| Crystal | Symmetry | System | Functional | Remark | Result |
|---|---|---|---|---|---|
| CdSr2O3 | Immm, No. 71 | - | DFT-PBEsol | - | lowest optical phonon at the zone centre (negative if imaginary) 62.80 cm⁻¹; mean electronic relative permittivity 4.632; long-wavelength refractive index (mean over directions) 2.152 |
| a-Si0.27As0.07Sb0.08Se0.58 | - | - | DFT-r2SCAN | a learned potential made the glass | static dielectric constant 8.002 |
| AlIrNbLi | F-43m, No. 216 | (110) surface plane, 4.3 Å film | DFT-HSE06 | - | work function 3.93 eV |
| half-Heusler SnNiHf | - | - | r2SCAN+rVV10 | - | net moment 0.00 μB/atom |
| Ag3SrGe | I4mm, No. 107 | - | DFT-r2SCAN | - | mean interband ε2 from 800 to 2500 nm 21 |
| Ag2GeS3 | Cmc2_1, No. 36 | point defect F_S, site 8b at 0.16 0.2 0.39, in the growth that favours it most | r2SCAN with HSE06 band edges | - | formation energy with Fermi level in mid gap 0.69 eV |
| LuBiO3 | C2/c | Zr on Lu's site, site 4c at 0.25 0.25 0 | r2SCAN with HSE06 band edges | - | transition level above valence band (+1/0) 3.26 eV; transition level below conduction band (+1/0) 0.84 eV |
| InMg2AgS4 | Cm, No. 8 | at 300 K | DFT-r2SCAN | - | lattice thermal conductivity 1.9 W/(m K); isotopically pure lattice thermal conductivity 2.0 W/(m K); lattice thermal conductivity in 100 nm grains 1.6 W/(m K); lattice thermal diffusivity 1.2 mm²/s; isochoric heat capacity 1.59 MJ/(m³ K); heat capacity weighted anharmonic linewidth percent of frequency 3.1 |
| GeSiSe3 | C2/m, No. 12 | - | r2SCAN+rVV10 | - | volume 25.2 Å³/atom |
| Sr2Sb2O7 | Fd-3m, No. 227 | - | DFT-PBEsol | - | net moment 0.00 μB/atom |
| Sn3In3U2 | Pmmm, No. 47 | - | DFT-r2SCAN | - | mean Bader charge (U) 1.22 e; mean Bader charge (In) -0.26 e; mean Bader charge (Sn) -0.55 e |
| AlAu3 | Immm, No. 71 | - | DFT-r2SCAN | - | colour CIELAB (L*) 84; colour CIELAB (a*) 1; colour CIELAB (b*) 6; colour CIELAB (C*) 6 |
| O | P42/mnm | at 3 GPa | HSE06+D3 | doubtful: two programs disagree under rVV10 | lattice constant a 4.181 Å; mean distance to the nearest neighbour 1.207 Å; shortest distance from O to its first shell of neighbours 1.207 Å; longest distance from O to its first shell of neighbours 1.207 Å; change in volume -25.47 % |
| ordered AuIn0.5Al0.5Te2 | I-4, No. 82 | - | r2SCAN+rVV10 | - | distance to the next valence band 0.00 eV |
| Ga2Nb3ZrC2 | P3m1, No. 156 | - | DFT-r2SCAN | - | states at the Fermi level 0.38 per eV per atom |
| AgKF4 | I4/mcm, No. 140 | mobile electrons | r2SCAN + spin-orbit coupling | The electrons are so heavy that they may hop rather than move in bands, which the calculation assumes | Seebeck coefficient at 300 K (doping 1e+18 per cm³) -756 μV/K; Seebeck coefficient at 300 K (doping 1e+19 per cm³) -557 μV/K; Seebeck coefficient at 300 K (doping 1e+20 per cm³) -359 μV/K; Seebeck coefficient at 300 K (doping 1e+21 per cm³) -165 μV/K |
| Hf2MnBa3O9 | P-3m1, No. 164 | - | r2SCAN+U | - | highest phonon frequency 796 cm-1; highest longitudinal phonon frequency at gamma 796 cm-1; mean phonon frequency 303 cm-1; Debye temperature of the mean phonon frequency 582 K; widest phonon gap 77 cm-1; zero point energy 56.4 meV/atom |
| ordered YTe0.5Se0.125S0.375 | R-3m, No. 166 | - | r2SCAN+rVV10 | - | states at Fermi level with spin-orbit coupling 0.31 per eV per atom |
| CO2 phase III | - | +0.75% biaxial strain in the (010) plane | r2SCAN+D3(BJ) | - | energy relative to the unstrained cell 0.090 meV/atom; mean in-plane stress, positive in tension 0.135 GPa |
| a-In0.7Sn0.25Ge0.05O1.65 | - | - | r2SCAN+rVV10 | a learned potential made the glass | density 6.64 g/cm³ |
| YAl2N3 | Imm2 | - | DFT-r2SCAN | - | lowest optical phonon at the zone centre (negative if imaginary) 172.3 cm⁻¹; mean electronic relative permittivity 5.342; long-wavelength refractive index (mean over directions) 2.311 |
| Fe0.68W0.12Hf0.11P0.09 metallic glass | - | - | DFT-r2SCAN | a learned potential made the glass | harmonic heat capacity (100 K) 0.175 J/(g K); harmonic heat capacity (150 K) 0.228 J/(g K); harmonic heat capacity (200 K) 0.254 J/(g K); harmonic heat capacity (250 K) 0.269 J/(g K); harmonic heat capacity (300 K) 0.277 J/(g K); harmonic heat capacity (400 K) 0.287 J/(g K) |
| UPbO4 | Pbcm, No. 57 | point defect H_i | r2SCAN with HSE06 band edges | - | transition level above valence band (+1/0) 1.75 eV; transition level below conduction band (+1/0) 1.39 eV |
| ordered In0.5Al0.5Sb | P-4m2, No. 115 | point defect In_Al, in the growth that favours it most | r2SCAN+rVV10 with HSE06 band edges | - | formation energy with Fermi level in mid gap -0.03 eV |